Calculated properties

Within r²SCAN with HSE06 band edges, magnesium incorporated on the dysprosium sublattice in C-type Dy2O3 (site 8a at 0 0 0, in the growth that favours it most) (remark: further charges may be stable) is found to have a formation energy ΔEf with the Fermi level at the center of the bandgap of 0.70 eV.